When ordered Cd0.5Zn0.5S (P-4m2) is calculated with PET-OMAD-S (machine-learned potential), the min. optical phonon freq. at Γ (imag. as negative) is 69.82 cm⁻¹, the mean coefficient of linear thermal expansion at room temperature is 5.009 ppm/K, the Grüneisen constant γ at room temperature is 0.581, the Cp (300 K) is 45.86 J/(mol K) and the entropy (298.15 K) is 65.78 J/(mol K).
When Na2CuF4 (P21/c) is calculated with PET-OMat, by thermodynamic integration, the uMLIP-predicted melting point is 675 K, the heat of fusion by a universal potential is 40.6 kJ/mol and the volume change on fusion calculated with a universal interatomic potential is 12.5 %.